CsYBeF₆ (P2₁/m)
functional: r2SCAN shifted to the HSE06 gap
photon energy at which the direct absorption coefficient reaches 1 μm⁻¹: 9.99 eV
calculated excess of the optical onset over the energy gap: 0.17 eV
photon energy at which the direct absorption coefficient reaches 10 μm⁻¹: 10.60 eV
direct absorption coefficient at 589 nm: 0.00 per μm
limiting efficiency of a 0.5-micrometre-thick solar cell based on the direct absorption spectrum: 0.0 %

lutetium(III) hydroxide (Lu(OH)₃) (R3̄)
functional: r2SCAN shifted to the HSE06 gap
photon energy at which the direct absorption coefficient reaches 1 μm⁻¹: 6.71 eV
calculated excess of the optical onset over the energy gap: 0.12 eV
photon energy at which the direct absorption coefficient reaches 10 μm⁻¹: 8.39 eV
direct absorption coefficient at 589 nm: 0.00 per μm
limiting efficiency of a 0.5-micrometre-thick solar cell based on the direct absorption spectrum: 0.0 %

Ba₂ZnO₃ (C2/c)
functional: r2SCAN shifted to the HSE06 gap
photon energy at which the direct absorption coefficient reaches 1 μm⁻¹: 4.52 eV
calculated excess of the optical onset over the energy gap: 0.11 eV
photon energy at which the direct absorption coefficient reaches 10 μm⁻¹: 5.25 eV
direct absorption coefficient at 589 nm: 0.00 per μm
limiting efficiency of a 0.5-micrometre-thick solar cell based on the direct absorption spectrum: 0.0 %

Gd2Si2O7 (C2/m)
functional: r2SCAN shifted to the HSE06 gap
photon energy at which the direct absorption coefficient reaches 1 μm⁻¹: 6.54 eV
calculated excess of the optical onset over the energy gap: 0.15 eV
photon energy at which the direct absorption coefficient reaches 10 μm⁻¹: 6.77 eV
direct absorption coefficient at 589 nm: 0.00 per μm
limiting efficiency of a 0.5-micrometre-thick solar cell based on the direct absorption spectrum: 0.0 %

C14H12BNO8 (P-1)
functional: r2SCAN+rVV10 shifted to the HSE06 gap
photon energy at which the direct absorption coefficient reaches 1 μm⁻¹: 4.65 eV
calculated excess of the optical onset over the energy gap: 0.05 eV
photon energy at which the direct absorption coefficient reaches 10 μm⁻¹: 4.82 eV
direct absorption coefficient at 589 nm: 0.00 per μm
limiting efficiency of a 0.5-micrometre-thick solar cell based on the direct absorption spectrum: 0.0 %

struvite-type RbMgAsO₄·6H₂O
functional: r2SCAN+rVV10 shifted to the HSE06 gap
photon energy at which the direct absorption coefficient reaches 1 μm⁻¹: 7.07 eV
calculated excess of the optical onset over the energy gap: 0.74 eV
photon energy at which the direct absorption coefficient reaches 10 μm⁻¹: 7.45 eV
direct absorption coefficient at 589 nm: 0.00 per μm
limiting efficiency of a 0.5-micrometre-thick solar cell based on the direct absorption spectrum: 0.0 %

Na2CuZnF6 (P21/c)
functional: r2SCAN shifted to the HSE06 gap
photon energy at which the direct absorption coefficient reaches 1 μm⁻¹: 4.22 eV
calculated excess of the optical onset over the energy gap: 0.11 eV
photon energy at which the direct absorption coefficient reaches 10 μm⁻¹: 4.48 eV
direct absorption coefficient at 589 nm: 0.00 per μm
limiting efficiency of a 0.5-micrometre-thick solar cell based on the direct absorption spectrum: 0.0 %

CsNa₂PS₄ (I4̄2m)
functional: r2SCAN+rVV10 shifted to the HSE06 gap
photon energy at which the direct absorption coefficient reaches 1 μm⁻¹: 4.42 eV
calculated excess of the optical onset over the energy gap: 0.63 eV
photon energy at which the direct absorption coefficient reaches 10 μm⁻¹: 5.30 eV
direct absorption coefficient at 589 nm: 0.00 per μm
limiting efficiency of a 0.5-micrometre-thick solar cell based on the direct absorption spectrum: 0.0 %

hexagonal Cs₂NaFeF₆
functional: r2SCAN+U shifted to the HSE06 gap
photon energy at which the direct absorption coefficient reaches 1 μm⁻¹: 6.20 eV
calculated excess of the optical onset over the energy gap: 0.99 eV
photon energy at which the direct absorption coefficient reaches 10 μm⁻¹: 6.34 eV
direct absorption coefficient at 589 nm: 0.00 per μm
limiting efficiency of a 0.5-micrometre-thick solar cell based on the direct absorption spectrum: 0.0 %

ZnMnGa₄S₈ (C2)
functional: r2SCAN shifted to the HSE06 gap
photon energy at which the direct absorption coefficient reaches 1 μm⁻¹: 3.56 eV
calculated excess of the optical onset over the energy gap: 0.17 eV
photon energy at which the direct absorption coefficient reaches 10 μm⁻¹: 4.07 eV
direct absorption coefficient at 589 nm: 0.00 per μm
limiting efficiency of a 0.5-micrometre-thick solar cell based on the direct absorption spectrum: 1.1 %

Ga₂TiO₅ (P2₁)
functional: r2SCAN shifted to the HSE06 gap
photon energy at which the direct absorption coefficient reaches 1 μm⁻¹: 5.05 eV
calculated excess of the optical onset over the energy gap: 0.21 eV
photon energy at which the direct absorption coefficient reaches 10 μm⁻¹: 5.32 eV
direct absorption coefficient at 589 nm: 0.00 per μm
limiting efficiency of a 0.5-micrometre-thick solar cell based on the direct absorption spectrum: 0.0 %

SmAlO3 (Pnma)
functional: r2SCAN shifted to the HSE06 gap
remark: 4f levels left out
photon energy at which the direct absorption coefficient reaches 1 μm⁻¹: 6.66 eV
calculated excess of the optical onset over the energy gap: 0.47 eV
photon energy at which the direct absorption coefficient reaches 10 μm⁻¹: 7.29 eV
direct absorption coefficient at 589 nm: 0.00 per μm
limiting efficiency of a 0.5-micrometre-thick solar cell based on the direct absorption spectrum: 0.0 %

anorthite (CAS2) (P1̄)
functional: r2SCAN shifted to the HSE06 gap
photon energy at which the direct absorption coefficient reaches 1 μm⁻¹: 7.51 eV
calculated excess of the optical onset over the energy gap: 0.79 eV
photon energy at which the direct absorption coefficient reaches 10 μm⁻¹: 8.36 eV
direct absorption coefficient at 589 nm: 0.00 per μm
limiting efficiency of a 0.5-micrometre-thick solar cell based on the direct absorption spectrum: 0.0 %

barium bismuth oxyborate (BaBiBO₄) (P2₁/m)
functional: r2SCAN shifted to the HSE06 gap
photon energy at which the direct absorption coefficient reaches 1 μm⁻¹: 3.87 eV
calculated excess of the optical onset over the energy gap: 0.11 eV
photon energy at which the direct absorption coefficient reaches 10 μm⁻¹: 4.77 eV
direct absorption coefficient at 589 nm: 0.00 per μm
limiting efficiency of a 0.5-micrometre-thick solar cell based on the direct absorption spectrum: 0.1 %

Sr₂PdUO₆ (C2/m)
functional: r2SCAN shifted to the HSE06 gap
photon energy at which the direct absorption coefficient reaches 1 μm⁻¹: 3.00 eV
calculated excess of the optical onset over the energy gap: 0.19 eV
photon energy at which the direct absorption coefficient reaches 10 μm⁻¹: 3.84 eV
direct absorption coefficient at 589 nm: 0.00 per μm
limiting efficiency of a 0.5-micrometre-thick solar cell based on the direct absorption spectrum: 4.2 %

Sr₅(BO₃)₃Cl (C222₁)
functional: r2SCAN shifted to the HSE06 gap
photon energy at which the direct absorption coefficient reaches 1 μm⁻¹: 6.60 eV
calculated excess of the optical onset over the energy gap: 0.94 eV
photon energy at which the direct absorption coefficient reaches 10 μm⁻¹: 7.68 eV
direct absorption coefficient at 589 nm: 0.00 per μm
limiting efficiency of a 0.5-micrometre-thick solar cell based on the direct absorption spectrum: 0.0 %